DFT results

formula	space group	theory	interband imaginary permittivity ε″ at 3 eV	interband imaginary permittivity ε″ at 5 eV
Zr4NbZn3	P4/mmm, tetragonal	r²SCAN	17	8.9